Compound; Space group; Method; Result
Ba3Pt2Sn7; Cmmm; r2SCAN meta-GGA; "Ba 5p orbital occupancy per atom 6.0; occupied Ba 5p band centre relative to EF -13.54 eV; Pt 5d orbital occupancy per atom 9.1; occupied Pt 5d band centre relative to EF -3.39 eV; Sn 5s orbital occupancy per atom 1.6; occupied Sn 5s band centre relative to EF -7.08 eV"
Ca2Ru2CAs2; C2/m; r2SCAN meta-GGA; "As 4p orbital occupancy per atom 3.9; occupied As 4p band centre relative to EF -3.92 eV"
Ba2Rh3O9; I23; r2SCAN meta-GGA; "Ba 5p orbital occupancy per atom 5.9; occupied Ba 5p band centre relative to EF -11.27 eV; Rh 4d orbital occupancy per atom 6.8; occupied Rh 4d band centre relative to EF -3.80 eV; O 2p orbital occupancy per atom 4.9; occupied O 2p band centre relative to EF -3.35 eV"
SrIr2Sb2; P21/m; r2SCAN meta-GGA; "Ir 5d orbital occupancy per atom 8.3; occupied Ir 5d band centre relative to EF -2.71 eV; Sb 5s orbital occupancy per atom 1.6; occupied Sb 5s band centre relative to EF -10.26 eV; Sb 5p orbital occupancy per atom 3.5; occupied Sb 5p band centre relative to EF -4.09 eV"
Pd9Bi2Te; P4/mmm; r2SCAN meta-GGA; "Te 5s orbital occupancy per atom 1.8; occupied Te 5s band centre relative to EF -12.30 eV; Te 5p orbital occupancy per atom 4.0; occupied Te 5p band centre relative to EF -4.90 eV"
KGa3I8; C2/m; r2SCAN+rVV10; "K 3p orbital occupancy per atom 6.0; normalized first moment of the occupied K 3p projected density of states about the VBM -13.61 eV; Ga 4s orbital occupancy per atom 1.4; normalized first moment of the occupied Ga 4s projected density of states about the VBM -5.37 eV; Ga 4p orbital occupancy per atom 1.5; I 5p orbital occupancy per atom 5.2"
BaHgS2; Pmc21; r2SCAN+rVV10; "Ba 5p orbital occupancy per atom 6.0; normalized first moment of the occupied Ba 5p projected density of states about the VBM -11.98 eV; Hg 5d orbital occupancy per atom 9.9; normalized first moment of the occupied Hg 5d projected density of states about the VBM -6.43 eV; S 3p orbital occupancy per atom 5.2; normalized first moment of the occupied S 3p projected density of states about the VBM -1.71 eV"
Ba2SrCa6; C2/m; r2SCAN meta-GGA; "Ba 5p orbital occupancy per atom 6.0; occupied Ba 5p band centre relative to EF -14.54 eV"
LaPt2Au4; I4/mmm; r2SCAN meta-GGA; "Au 5d orbital occupancy per atom 9.6; occupied Au 5d band centre relative to EF -4.78 eV"
CaAg10Ga2; Fmmm; r2SCAN meta-GGA; "Ag 4d orbital occupancy per atom 9.9; occupied Ag 4d band centre relative to EF -4.97 eV; Ga 4s orbital occupancy per atom 1.3; occupied Ga 4s band centre relative to EF -6.79 eV; Ga 4p orbital occupancy per atom 2.7; occupied Ga 4p band centre relative to EF -3.56 eV"
RbMgNpBr6; P-31c; r2SCAN+U; "Rb 4p orbital occupancy per atom 6.0; normalized first moment of the occupied Rb 4p projected density of states about the VBM -10.39 eV; Np 6d orbital occupancy per atom 1.7; Np 5f orbital occupancy per atom 4.2; normalized first moment of the occupied Np 5f projected density of states about the VBM -0.33 eV; Br 4p orbital occupancy per atom 5.5"
W2MoMn3B4; Amm2; r2SCAN meta-GGA; "W 5d orbital occupancy per atom 4.9; occupied W 5d band centre relative to EF -3.81 eV; Mo 4d orbital occupancy per atom 5.2; occupied Mo 4d band centre relative to EF -3.59 eV; Mn 3d orbital occupancy per atom 5.7; occupied Mn 3d band centre relative to EF -2.54 eV"
Sc3RuC4; C2/m; r2SCAN meta-GGA; "Sc 3d orbital occupancy per atom 1.8; occupied Sc 3d band centre relative to EF -3.16 eV; Ru 4d orbital occupancy per atom 7.1; occupied Ru 4d band centre relative to EF -2.89 eV; C 2p orbital occupancy per atom 3.3; occupied C 2p band centre relative to EF -4.68 eV"
ZrTi2CuN; P4/mmm; r2SCAN meta-GGA; "Zr 4d orbital occupancy per atom 3.0; occupied Zr 4d band centre relative to EF -2.13 eV; Ti 3d orbital occupancy per atom 2.8; occupied Ti 3d band centre relative to EF -1.75 eV; Cu 3d orbital occupancy per atom 9.6; occupied Cu 3d band centre relative to EF -2.98 eV"
La2Cu2Si3; Cmcm; r2SCAN meta-GGA; "La 5d orbital occupancy per atom 2.4; occupied La 5d band centre relative to EF -2.75 eV; La 4f orbital occupancy per atom 0.2; occupied La 4f band centre relative to EF -2.08 eV; Cu 3d orbital occupancy per atom 9.7; occupied Cu 3d band centre relative to EF -3.27 eV"
SnO2Se2Cl8; C2/c; r2SCAN+rVV10; "Se 4p orbital occupancy per atom 2.3; normalized first moment of the occupied Se 4p projected density of states about the VBM -4.82 eV; Cl 3p orbital occupancy per atom 5.3; normalized first moment of the occupied Cl 3p projected density of states about the VBM -1.41 eV"